Q: What does r²SCAN give for Ca2MnNi2 (C2/m)?
A: The cell volume (Z = 4) is 393.8 Å³.

Q: What does GGA-PBEsol give for Ag2 Au2 Ba1 Mg4 Sr1 (Amm2)?
A: The unit-cell volume (20 atoms) is 487.1 Å³.

Task: estimate the r²SCAN result for the Ta-Ru-Co-Ni compound TaRuCoNi (Pmmm) (remark: doubtful).
Answer: unit-cell volume 52.31 Å³ and number of formula units Z 1

Task: estimate the GGA-PBEsol result for the La-Li-Cu-Zn compound La2LiCuZn4 (Amm2).
Answer: unit cell volume 300.7 Å³, number of formula units Z 2 and volume per atom 18.79 Å³

Task: estimate the GGA-PBEsol result for tetragonal WSi2 (I4/mmm).
Answer: unit-cell volume (6 atoms) 80.09 Å³ and volume per atom 13.35 Å³

Task: estimate the LDA result for the Rh-Pt compound RhPt3 (P4/mmm).
Answer: cell volume V (4 atoms) 57.47 Å³

Task: estimate the r²SCAN result for the Y-Cu-Zn compound Y5Cu4Zn (P4/mmm).
Answer: volume of the unit cell 211.3 Å³ and number of atoms in the cell 10

Q: What does GGA-PBEsol give for Pt3Ir5Si4 (platinum iridium silicide) (P3m1)?
A: The unit-cell volume (Z = 1) is 173.3 Å³ and the volume per atom is 14.44 Å³.